DFT results

CuAu3ZnGa (P21/m) / r²SCAN / nearest neighbours (Cu–Cu) 2.57 Å / nearest neighbours (Au–Ga) 2.63 Å / nearest neighbours (Au–Zn) 2.65 Å